B1 strontium monoselenide | PBE | volume of the unit cell (Z = 4) 249.5 Å³
SrCaF₂ (space group R-3m) | LDA | conventional cell volume (hexagonal axes) 256.8 Å³ | number of atoms in the cell 12 | volume per atom 21.40 Å³